We ran r²SCAN on MgWTe₃O₁₂ (P2) (remark: has imaginary modes) and found that its high-frequency relative permittivity is 4.43, its index of refraction is 2.10, its birefringence is 0.350, its below-gap reflectance is 0.126, its electronic polarizability αe is 29.4 Å³ per formula unit and its highest polar LO phonon frequency is 893 1/cm.
When BaRh₂S₆ (P-31m) is calculated with r2SCAN+SOC, the average volume per atom is 21.0 Å3/atom.
When Sr3Rh3Ga8 (Immm) is calculated with r²SCAN, the Sr-4d N(EF) per eV per Sr atom is 0.33, the Rh-4d N(EF) per eV per Rh atom is 0.84, the Ga-4s N(EF) per eV per Ga atom is 0.038 and the Ga-4p N(EF) per eV per Ga atom is 0.40.
When a (010) slab of ZnCoP₂O₇ (P2₁/c) (Zn-terminated, with Co beneath) is calculated with r2SCAN+U, the magnetic moment within the atomic spheres of the uppermost Co atoms is 2.53 μ_B.
We ran r²SCAN on Nb substituting for Ta (site 2 of 3) in Li2Ta3N5 (C2/m) (16.7% Nb) and found that its electronic density of states near the Fermi level (within about 0.4 eV) is 0.148 states/eV per atom.
When CsRbK₂Br₄ (P2/m) is calculated with GGA-PBEsol, the average volume per atom is 39.1 Å3/atom.
When CaCrTeO₆ (P312) is calculated with HSE, the calculated lowest direct bandgap is 2.78 eV and the calculated band gap with SOC is 2.75 eV.
We ran r²SCAN on MgPd₁₄Ag (Amm2) and found that its average volume per atom is 15.1 Å3/atom.
When a-Zn₁₆.₃Ga₁₁.₇Sn₅.₄W₅.₄O₆₁.₁ is calculated with r2SCAN+rVV10 (remark: a learned potential made the glass), the mass per unit volume is 5.97 g cm⁻³.
When Ti₃Cu₂Al₃ (P3m1) is calculated with PET-OMat-S (machine-learned potential), the softest optical mode frequency at q = 0 (negative if unstable) is 90.93 1/cm.
When NaLiSn₂Cl₆ (R3) is calculated with GGA-PBEsol, the softest optical mode frequency at q = 0 (negative if unstable) is 55.31 1/cm, the relative permittivity εr (electronic contribution, averaged over directions) is 3.895, the isotropically averaged refractive index n(λ → ∞) is 1.974 and the ne − no is -0.011.
We ran r²SCAN on TiAs₂ (Pnnm) and found that its dimensionless electron–phonon coupling (EPC) strength λ is 0.19, its partial λ of the lowest three phonon branches relative to λ_tot is 10 %, its superconducting transition temperature is 0.00 K, its Tc (anisotropic) is 0.00 K, its renormalized Sommerfeld coefficient γ0(1 + λep) is 1.3 mJ/(K² mol of formula units) and its density of states at the Fermi level for both spins is 0.15 per eV per atom.
When wurtz-stannite Cu₂MgSiSe₄ is calculated with HSE, the calculated lowest direct bandgap is 2.10 eV and the calculated band gap with SOC is 2.09 eV.
When Y(HCO₂)₃ (R3m) is calculated with r²SCAN, the hull distance is 129 meV per atom, the cohesion energy is 5.47 eV atom⁻¹ and the theoretical density is 3.03 g cm⁻³.
We ran r²SCAN on TiNbRhIr (I-4m2) and found that its Ir 5d orbital occupancy per atom is 7.9 and its centre of gravity of the occupied Ir 5d states with respect to the Fermi energy is -3.46 eV.
When Au-197 Moessbauer spectrometry of Zr₃AuN (Pm-3m) is calculated with r²SCAN, the Au quadrupole splitting is 0.00 mm/s.
When Na₄ZnAsP (R3m) is calculated with DD-RSH-CAM, the calculated E_gap is 1.76 eV.
We ran r2SCAN+rVV10 on (H₃O)Cl·H₂O (P2₁/c) and found that its ⟨V_Bader⟩(O) is 17.8 Å3, its ⟨V_Bader⟩(H) is 1.7 Å3 and its ⟨V_Bader⟩(Cl) is 31.4 Å3.
When Ni₂Ge₃O₈ (C2/m) is calculated with r2SCAN+U, the mean on-site interatomic force constant (IFC) for Ni is 196 N/m, the mean on-site interatomic force constant (IFC) for Ge is 446 N/m and the mean on-site interatomic force constant (IFC) for O is 266 N/m.
When Li2Y2PaS6 (C2/m) is calculated with r²SCAN, the ΔHf is -2.03 eV atom⁻¹.
We ran r²SCAN on Ta₂VB₆ (P6/mmm) and found that its DOS(EF) (with SOC) is 0.33 per eV per atom and its binding energy per atom relative to free atoms (SOC included) is 7.02 eV atom⁻¹.
We ran r²SCAN on V₅Mo₄Cr (P4/mmm) and found that its plasma frequency ωp is 6.50 eV, its rms band velocity at the Fermi level is 5.50 ×10⁵ m/s, its resistivity–mean free path product (ρλ) is 7.11 ×10⁻¹⁶ Ω m², its min. plasma freq. is 5.50 eV, its highest plasma frequency ωp in any direction is 6.95 eV and its ρλ product along the best axis is 6.19 ×10⁻¹⁶ Ω m².
When aluminum on the boron site in CaAlO(BO₃) (Ccc2) (defect formation energy minimized over growth conditions) is calculated with r2SCAN with HSE06 band edges, the formation energy (charge +2, Fermi level at VBM) is 0.56 eV, the formation energy (charge 0, Fermi level at VBM) is 1.61 eV, the formation energy (charge -1, Fermi level at VBM) is 7.90 eV and the formation energy (charge -2, Fermi level at VBM) is 14.58 eV.
When RePO3Cl6 (P21/c) is calculated with r2SCAN+rVV10, the average volume per atom is 22.5 Å3/atom.